DFT results

amorphous Ta58Nb42 oxide; DFT-r2SCAN (remark: a learned potential made the glass); zero-frequency dielectric constant: 19.426
amorphous 44.7SnO2–17.6In2O3–29.4ZrO2–8.2WO3 (mol%); DFT-r2SCAN (remark: a learned potential made the glass); zero-frequency dielectric constant: 17.2